DFT results

Formula & Space group & Functional & Remark & Average discharge voltage to a 0.05 V cutoff vs. Li metal (RPA) [V] \\
\hline
Cu$_{4}$Ti$_{3}$O$_{8}$ (copper titanium oxide) & P2/m & the RPA on a reaction (on r2SCAN's orbitals, with some energies from r2SCAN) & from its rivals & 1.11 \\